DFT results

Q: What does r2SCAN give for Sc$_{3}$OsO (Cmcm, No. 63)?
A: The V/N is 16.0 Å³ per atom.

Task: estimate the r2SCAN result for a Pd substitutional on Cu (site 3 of 3) in Y$_{4}$CoCu$_{3}$ (Pmm2, No. 25) (on 1 of 12 sublattice sites).
Answer: a-axis lattice constant 3.768 angstrom, b 4.377 angstrom, c-axis length 10.21 angstrom, mean dopant-site bond length (CN = 9) 2.898 angstrom and change in average atomic volume 0.348 %

Q: What does r2SCAN give for a missing Ga atom neighboring a F substitutional on O in monoclinic gallium(III) oxide (remark: v_Ga can rearrange into a lower defect)?
A: The binding energy E$_{b}$ (F$_\text{O}^{•}$ + v$_\text{Ga}^{×}$ -> (F$_\text{O}$–v$_\text{Ga}$)$^{•}$, energy cost of separating the pair) is 1.04 eV, the binding energy E$_{b}$ (F$_\text{O}^{•}$ + v$_\text{Ga}$′ -> (F$_\text{O}$–v$_\text{Ga}$)$^{×}$, energy cost of separating the pair) is 1.32 eV and the binding energy E$_{b}$ (F$_\text{O}^{•}$ + v$_\text{Ga}$′′′ -> (F$_\text{O}$–v$_\text{Ga}$)′′, energy cost of separating the pair) is 2.12 eV.

Task: estimate the strained cells' stresses (r2SCAN) result for BeZnSn2As4 (I-4).
Answer: longitudinal modulus C$_{L}$ as entered in AMSET 119 GPa

Q: What does r2SCAN give for La$_{6}$CuZn$_{5}$ (Immm, No. 71)?
A: The real dielectric function ε$_{1}$(633 nm) is -3.2 and the ε″(633 nm) is 20.

Q: What does r2SCAN give for BaHfGeO$_{5}$ (C2/c, No. 15)?
A: The Hf quadrupolar coupling magnitude is 3519 MHz, the highest zero-field quadrupole resonance frequency of the Hf nuclei is 736 MHz, the electric field gradient (EFG) V$_{zz}$ at germanium nuclei is -1.55 ×10²¹ V/m², the Ge quadrupolar asymmetry parameter η$_{Q}$ is 0.54, the Ge quadrupolar coupling magnitude is 7.34 MHz and the highest zero-field quadrupole resonance frequency of the Ge nuclei is 1.19 MHz.

Task: estimate the r2SCAN result for the (001) facet of barium metaniobate (Pmma, No. 51) (remark: perhaps lowered by a distortion).
Answer: E$_{surf}$ 0.84 J/m2

Task: estimate the r2SCAN+rVV10 result for barium zirconium selenide (Pnma, No. 62).
Answer: E above hull 0.0 meV per atom, cohesive energy E$_{c}$ 5.23 eV per atom and calculated density 5.66 g/cc

Task: estimate the r2SCAN+rVV10 result for cesium triiodide (Pnma, No. 62).
Answer: Cs phonon band center 53 1/cm and I phonon band center 68 1/cm

Task: estimate the r2SCAN result for Ti$_{2}$Cu$_{2}$Zn (Cmmm, No. 65).
Answer: V/N 13.8 Å³ per atom

Q: What does r2SCAN give for iridium tetrafluoride (P2$_{1}$2$_{1}$2$_{1}$, No. 19)?
A: The formation enthalpy is -1.56 eV per atom.

Task: estimate the r2SCAN result for Hf$_{6}$PdBi$_{2}$ (P$\bar{6}$2m, No. 189).
Answer: CIE 1976 lightness 77, a* 1, CIE 1976 b* coordinate 3 and chroma C* 3

Q: What does r2SCAN give for Na2TlGdO4 (Fmmm)?
A: The E above hull is 28 meV per atom, the cohesive energy E$_{c}$ is 4.51 eV per atom, the calculated density is 7.10 g/cc and the DFT+SOC formation energy is -2.043 eV per atom.

Task: estimate the HSE06 result for F in an interstitial site at the interface between TiGe$_{2}$(010) and the Ge(001) substrate (1.24×10¹⁴ cm⁻²) (remark: another sort of site lies lower; the contact is strongly strained; an idealized interface; the same calculation in r2SCAN failed its lab check).
Answer: impurity energy at the interface relative to the Ge interior -1.61 eV, ΔE$_{seg}$ (TiGe$_{2}$ bulk → interface) -1.59 eV and partitioning energy (bulk TiGe$_{2}$ minus bulk Ge) -0.02 eV

Q: What does r2SCAN give for Na$_{5}$CuO$_{2}$Se (P4/mmm, No. 123)?
A: The conduction-band effective mass parallel to the ab plane is 0.70 m₀ and the effective mass of electrons along the crystallographic c axis is 0.48 m₀.

Task: estimate the r2SCAN result for Mn$_{2}$CoSi (F$\bar{4}$3m, No. 216).
Answer: calculated density 6.648 g/cc, average nearest-neighbor distance 2.518 angstrom, a-axis lattice constant 5.816 angstrom and average distance from the Si site to its 8 nearest neighbors 2.518 angstrom

Q: What does r2SCAN+rVV10 give for Th$_{2}$H$_{2}$SeS$_{2}$ (R$\bar{3}$m, No. 166)?
A: The V/N is 20.5 Å³ per atom.

Task: estimate the r2SCAN+rVV10 with HSE06 band edges result for HgCdTe$_{2}$(100) (P$\bar{4}$m2) [zincblende (110)]/GaP(110) (F$\bar{4}$3m).
Answer: valence band offset E$_{v}$(HgCdTe$_{2}$) − E$_{v}$(GaP) 0.15 eV and conduction band offset E$_{c}$(HgCdTe$_{2}$) − E$_{c}$(GaP) -1.63 eV

Task: estimate the diffusion Monte Carlo result for β-barium orthotitanate (geometry optimized with r2SCAN).
Answer: cohesive energy (E$_{c}$) 5.97 eV per atom

Q: What does PET-OMat-S (machine-learned potential) give for chalcopyrite cadmium germanium phosphide (I$\bar{4}$2d, No. 122) (biaxial ε$_{∥}$ = +1%, (001) plane)?
A: The lowest ω$_{opt}$(Γ) (< 0 if imaginary) is 63.05 1/cm.

Task: estimate the HSE06 result for AuSb$_{2}$Xe$_{2}$F$_{12}$ (P$\bar{1}$, No. 2).
Answer: computed smallest direct band-gap energy E$_{g}$,dir 2.16 eV and computed fundamental gap including spin–orbit effects 2.07 eV

Task: estimate the r2SCAN with spin–orbit coupling result for electrons as charge carriers in wurtzite-stannite Cu$_{2}$HgSiS$_{4}$ (remark: The undoped crystal's own electrons and holes change the coefficient by 10 μV/K or more up to 10¹⁸ per cm³ at 900 K, and the second set's often at heavier doping and lower temperature too. Those values hang on the gap, and on giving electrons and holes the same relaxation time. r2SCAN usually makes a gap too narrow. HSE06 gives these bands a gap of 1.64 eV).
Answer: Seebeck coefficient α for a doping density of 1e+18/cm³ at 300 K -299 μV K⁻¹, Seebeck coefficient α for a doping density of 1e+19/cm³ at 300 K -128 μV K⁻¹ and Seebeck coefficient α for a doping density of 1e+20/cm³ at 300 K -40 μV K⁻¹

Task: estimate the PET-MAD-S 1.6 (machine-learned potential) result for SrAg$_{6}$As$_{2}$ (P4/mmm, No. 123) (under an applied pressure of 6 GPa).
Answer: V/N 18.6 Å³ per atom

Q: What does r2SCAN give for Cu$_{9}$Hg$_{2}$Ge (P4/mmm, No. 123) (cell parameters taken from Cu$_{9}$Zn$_{2}$Ge)?
A: The average nearest-neighbor distance is 2.527 angstrom and the average distance from the Hg site to its 12 nearest neighbors is 2.605 angstrom.